Computed values

[r²SCAN] Sc4RuZn3 (space group P4/mmm): E_hull = 2 meV per atom, energy of cohesion = 3.84 eV atom⁻¹, density of states at the Fermi level = 0.61 per eV per atom, γ_bare = 11.52 mJ/(mol K²), density = 5.51 g/cm3
[r²SCAN] monoclinic TiCu8Zn2 (space group C2/m, no. 12): E_hull = 35 meV per atom, energy of cohesion = 3.59 eV atom⁻¹, density of states at the Fermi level = 0.38 per eV per atom, γ_bare = 9.9 mJ/(mol K²), density = 8.48 g/cm3
[r²SCAN+rVV10] monoclinic InSb2S4Cl (space group C2/m, no. 12): heat capacity at 50 K and constant volume = 62.4 J/(mol K), heat capacity at 100 K and constant volume = 121.6 J/(mol K), heat capacity at 200 K and constant volume = 171.2 J/(mol K), heat capacity at 298 K and constant volume = 185.6 J/(mol K), heat capacity at 600 K and constant volume = 196.0 J/(mol K), heat capacity at 1000 K and constant volume = 198.4 J/(mol K)
[r²SCAN] monoclinic BeSiAsP (space group Cc, no. 9): heat capacity at 50 K and constant volume = 10.4 J/(mol K), heat capacity at 100 K and constant volume = 30.8 J/(mol K), heat capacity at 200 K and constant volume = 61.6 J/(mol K), heat capacity at 298 K and constant volume = 78.0 J/(mol K), heat capacity at 600 K and constant volume = 93.2 J/(mol K), heat capacity at 1000 K and constant volume = 97.2 J/(mol K)
[r²SCAN] monoclinic VZn13 (space group C2/m, no. 12): E_hull = 23 meV per atom, energy of cohesion = 1.71 eV atom⁻¹, density of states at the Fermi level = 0.26 per eV per atom, γ_bare = 8.7 mJ/(mol K²), density = 7.24 g/cm3
[PBEsol+DMFT at 600 K with a fixed double counting] Ti2SbP (space group P63/mmc): percentage of magnetic-ion-derived states at the poorer edge of the DMFT gap Eg, reported as 0 if Eg is zero or set by a wide band = 0.00 %, electronic heat capacity coefficient by DMFT = 3.84 mJ/(mol K²)
[r²SCAN+rVV10] orthorhombic CsYbGeS3 (space group Cmcm, no. 63): E_hull = 99 meV per atom, energy of cohesion = 4.12 eV atom⁻¹, density of states at the Fermi level = 0.81 per eV per atom, γ_bare = 11.46 mJ/(mol K²), density = 4.62 g/cm3, formation energy per atom including spin-orbit coupling = -1.394 eV atom⁻¹
[PBEsol+DMFT] tetragonal SrFe2Se4 (space group I4/m, no. 87), (001) plane strained biaxially by +2.4%: electronic specific heat coefficient Cel/T = 33.775 mJ/(mol K²)
[r²SCAN+rVV10] tetragonal SrCaSn2As2 (space group P4mm, no. 99): E_hull = 13 meV per atom, energy of cohesion = 3.75 eV atom⁻¹, density of states at the Fermi level = 0.26 per eV per atom, γ_bare = 3.72 mJ/(mol K²), density = 5.04 g/cm3, formation energy per atom including spin-orbit coupling = -0.879 eV atom⁻¹
[harmonic phonons (r²SCAN+U, with PBEsol+U's Born charges)] Y7Mn8SbTe8O48 (space group P-1), element: Sb: ω_upper/ω_lower of the lowest-lying phonon gap (r2SCAN+U, 1 if none) = 1.02, zero-point energy (r2SCAN+U) = 69.9 meV per atom, vibrational entropy at 298 K (r2SCAN+U) = 1318 J/(mol K), phonon heat capacity at 298 K in the harmonic approximation (r2SCAN+U) = 1339 J/(mol K), centroid of the Sb partial vibrational DOS (r2SCAN+U) = 103 cm⁻¹, r2SCAN+U mean force constant of Sb = 121 N/m
[r²SCAN] monoclinic HfNbFeSi2 (space group C2/m, no. 12): E_hull = 60 meV per atom, energy of cohesion = 6.01 eV atom⁻¹, density of states at the Fermi level = 0.59 per eV per atom, γ_bare = 7.00 mJ/(mol K²), density = 8.52 g/cm3, formation energy per atom including spin-orbit coupling = -0.651 eV atom⁻¹
[r²SCAN] orthorhombic PdAu2Al2 (space group Cmc21, no. 36): E_hull = 51 meV per atom, energy of cohesion = 4.14 eV atom⁻¹, density of states at the Fermi level = 0.29 per eV per atom, γ_bare = 3.40 mJ/(mol K²), density = 11.49 g/cm3, formation energy per atom including spin-orbit coupling = -0.532 eV atom⁻¹
[PBEsol+DMFT] MnNi2Al4 (space group R-3m): electronic specific heat coefficient Cel/T = 59.227 mJ/(mol K²)
[PBEsol+DMFT] tetragonal Ti2AlAg (space group P4/mmm, no. 123): electronic specific heat coefficient Cel/T = 17.868 mJ/(mol K²)
[r²SCAN] tetragonal NiRh4Ga5 (space group P4/mmm, no. 123): E_hull = 18 meV per atom, energy of cohesion = 4.71 eV atom⁻¹, density of states at the Fermi level = 0.41 per eV per atom, γ_bare = 9.6 mJ/(mol K²), density = 10.28 g/cm3
[r²SCAN+rVV10] Ca9Sb3N2 (space group P-3m1): E_hull = 37 meV per atom, energy of cohesion = 3.85 eV atom⁻¹, density of states at the Fermi level = 0.20 per eV per atom, γ_bare = 6.6 mJ/(mol K²), density = 3.61 g/cm3, formation energy per atom including spin-orbit coupling = -1.142 eV atom⁻¹
[r²SCAN] tetragonal Mg4Ag3In (space group P4/mmm, no. 123): E_hull = 10 meV per atom, energy of cohesion = 2.41 eV atom⁻¹, density of states at the Fermi level = 0.27 per eV per atom, γ_bare = 5.04 mJ/(mol K²), density = 5.84 g/cm3
[PBEsol+DMFT] FeSi2 (space group Fm-3m), +1.5% biaxial strain in the (111) plane, other dimensions held: electronic specific heat coefficient Cel/T = 9.741 mJ/(mol K²)
[r²SCAN] tetragonal MoRh2Al (space group P4/mmm, no. 123): lowest zone-centre optic mode frequency (negative when imaginary) = 143.7 cm⁻¹, direction-averaged CLTE at 300 K = 7.852 ppm/°C, average Grüneisen parameter at 300 K = 2.158, heat capacity at constant pressure (300 K) = 93.32 J/(mol K), third-law entropy at 298.15 K = 111.36 J/(mol K)
[PET-OMat, by thermodynamic integration] orthorhombic Tm3Cu4Ge4 (space group Immm, no. 71): melting temperature from a universal interatomic potential = 1484 K, heat of fusion by a universal potential = 323 kJ/mol, ΔV_fus/V from a universal MLIP = 10.0 %
[r²SCAN] tetragonal Mg4AuGe (space group P4/mmm, no. 123): E_hull = 66 meV per atom, energy of cohesion = 2.72 eV atom⁻¹, density of states at the Fermi level = 0.32 per eV per atom, γ_bare = 4.56 mJ/(mol K²), density = 4.67 g/cm3, formation energy per atom including spin-orbit coupling = -0.381 eV atom⁻¹
[PBEsol+DMFT] tetragonal Co2AgAl (space group P4/mmm, no. 123), cell parameters taken from Co2CuAl: electronic specific heat coefficient Cel/T = 29.364 mJ/(mol K²)
[r²SCAN] Cu6AgSn (space group P-6m2): E_hull = 56 meV per atom, energy of cohesion = 3.63 eV atom⁻¹, density of states at the Fermi level = 0.28 per eV per atom, γ_bare = 5.28 mJ/(mol K²), density = 9.39 g/cm3, formation energy per atom including spin-orbit coupling = 0.056 eV atom⁻¹
[r²SCAN] orthorhombic VCoAs (space group Pnma, no. 62): heat capacity at 50 K and constant volume = 9.3 J/(mol K), heat capacity at 100 K and constant volume = 34.8 J/(mol K), heat capacity at 200 K and constant volume = 60.0 J/(mol K), heat capacity at 298 K and constant volume = 67.5 J/(mol K), heat capacity at 600 K and constant volume = 72.9 J/(mol K), heat capacity at 1000 K and constant volume = 74.1 J/(mol K)